DFT results

niobium oxide dibromide (C2/m) | r2SCAN+D4 | cell volume V (16 atoms): 369.8 Å³